Simulation summary

chalcopyrite zinc silicon diphosphide [I-42d]
functional: derived from HSE06, and from the study of doping limits (r²SCAN, against HSE06's band edges)
Fermi energy range ΔEF between the two doping limits: 2.13 eV